Simulation summary

With DFT (PBEsol), we obtain for Mg$_{4}$SeTe$_{3}$ in P$\bar{4}$m2 a conventional cell volume of 251.4 Å³, a number of formula units Z of 1 and a volume per atom of 31.43 Å³.
Calculations on NaCuMgSe$_{2}$ in P2/c with r2SCAN meta-GGA yield a conventional cell volume of 235.6 Å³, a number of atoms in the cell of 10 and a volume per atom of 23.56 Å³.
With r2SCAN+D3(BJ), we obtain for NaCd4As3 in R-3m a conventional cell volume (hexagonal axes, 24 atoms) of 572.8 Å³ and a volume per atom of 23.86 Å³.
With PET-OMAD-S+D3(BJ) (machine-learned potential), we obtain for In2Te5 in Cmc21 a conventional cell volume (Z = 4) of 860.0 Å³.
With DFT-LDA, we obtain for Al$_{2}$GeSiO$_{7}$ in Cm a conventional cell volume (Z = 2) of 223.6 Å³ and a volume per atom of 10.16 Å³.
With r2SCAN meta-GGA, we obtain for LiBiW$_{2}$O$_{8}$ in P2/c a conventional cell volume (Z = 2) of 305.5 Å³.
Calculations on hexagonal C40 titanium disilicide with MACE-MPA-0 (machine-learned potential) yield a conventional cell volume of 125.3 Å³ and a number of atoms in the cell of 9.
With r2SCAN meta-GGA, we obtain for Y$_{2}$Al in Pnma a conventional cell volume (12 atoms) of 321.0 Å³.
With r2SCAN meta-GGA, we obtain for thallium gallium telluride in I4/mcm a conventional cell volume of 508.5 Å³ and a number of atoms in the cell of 16.
With CHGNet 0.3.0 (machine-learned potential), we obtain for Zr2Ga in I4/mcm a conventional cell volume of 247.8 Å³, a number of atoms in the cell of 12 and a volume per atom of 20.65 Å³.
With DFT (PBEsol), we obtain for Al$_{3}$B$_{2}$Sb$_{3}$As$_{2}$ in R3m a conventional cell volume (hexagonal axes) of 671.4 Å³ and a number of formula units Z of 3.
Calculations on RbLiBr$_{2}$ in Immm with DFT (PBEsol) yield a conventional cell volume of 489.0 Å³, a number of atoms in the cell of 16 and a volume per atom of 30.56 Å³.
With r2SCAN meta-GGA, we obtain for InGaO in Pbca a conventional cell volume (Z = 8) of 455.3 Å³.
Calculations on GeAs2 in Pa-3 with HSE06 hybrid DFT yield a conventional cell volume of 245.4 Å³, a number of formula units Z of 4 and a volume per atom of 20.45 Å³.
With r2SCAN meta-GGA, we obtain for Ti$_{20}$SbS$_{36}$ in P$\bar{3}$m1 a conventional cell volume of 1131 Å³ and a number of formula units Z of 1.
With PET-OMAD-S (machine-learned potential), we obtain for tetragonal molybdenum monoboride a conventional cell volume of 162.6 Å³ and a number of formula units Z of 8.
With DFT (PBEsol), we obtain for NaScZr$_{2}$O$_{6}$ in P4/mmm a conventional cell volume (Z = 1) of 131.8 Å³.
Calculations on Ni4Cu4GaAl7 in P4mm with r2SCAN meta-GGA yield a conventional cell volume of 196.8 Å³, a number of atoms in the cell of 16 and a volume per atom of 12.30 Å³.
Calculations on CdHgZn$_{2}$S$_{4}$ in Cm with Stillinger-Weber (force field) yield a conventional cell volume of 356.3 Å³, a number of formula units Z of 2 and a volume per atom of 22.27 Å³.
Calculations on K$_{3}$Nb$_{2}$AsSe$_{11}$ in Cc with r2SCAN meta-GGA yield a conventional cell volume of 1964 Å³ and a number of atoms in the cell of 68.
With DFT (PBEsol), we obtain for Lu$_{2}$C$_{3}$N$_{6}$ in C2/m a conventional cell volume of 260.9 Å³ and a number of atoms in the cell of 22.
Calculations on PtNiGe$_{2}$ in Pmn2$_{1}$ with PET-OMat-S (machine-learned potential) yield a conventional cell volume of 123.7 Å³ and a number of atoms in the cell of 8.
With PET-OMat-S (machine-learned potential), we obtain for W$_{3}$Ta$_{4}$ in R$\bar{3}$m a conventional cell volume (hexagonal axes, Z = 3) of 373.9 Å³.
With SevenNet-0 (machine-learned potential), we obtain for YAuSi in Pnma a conventional cell volume of 242.0 Å³ and a number of formula units Z of 4.
Calculations on hcp palladium in P6$_{3}$/mmc with SevenNet-0 (machine-learned potential) yield a conventional cell volume of 30.94 Å³ and a number of atoms in the cell of 2.
Calculations on MgSn$_{2}$CdTe$_{4}$ in P2/m with WC yield a conventional cell volume of 233.2 Å³ and a number of atoms in the cell of 8.
With r2SCAN meta-GGA, we obtain for MgCo2O4 in Fd-3m a conventional cell volume of 527.5 Å³ and a number of atoms in the cell of 56.
With DFT (PBEsol), we obtain for SnPb$_{5}$Si$_{2}$ in I$\bar{4}$ a conventional cell volume (Z = 2) of 547.8 Å³.
Calculations on CaO2 in I4/mmm with DFT-LDA yield a conventional cell volume of 67.43 Å³ and a number of formula units Z of 2.
With r2SCAN+rVV10, we obtain for CuAuCdSnTe$_{4}$ in I$\bar{4}$ a conventional cell volume of 497.8 Å³ and a number of atoms in the cell of 16.
Calculations on SrNi3O4 in Pm-3n with PET-OMAD-S (machine-learned potential) yield a conventional cell volume (Z = 2) of 166.6 Å³ and a volume per atom of 10.41 Å³.
Calculations on Fr$_{6}$H$_{2}$BrF$_{3}$ in Cm with r2SCAN meta-GGA yield a conventional cell volume (Z = 2) of 829.1 Å³ and a volume per atom of 34.55 Å³.